Calculated properties

r2SCAN+rVV10 gives S₂O₅F₂ (P4̄2₁c) a cell volume (Z = 4) of 499.3 Å³.

MACE-MPA-0 (machine-learned potential) gives GeP₂Se₄ (I4̄m2) a cell volume (14 atoms) of 305.6 Å³.

r2SCAN gives Ca2AlGe2 (Ibam) a cell volume (Z = 4) of 500.6 Å³.

SevenNet-0 (machine-learned potential) predicts that Sc₂Se₂Te (Immm) has a cell volume (10 atoms) of 273.5 Å³.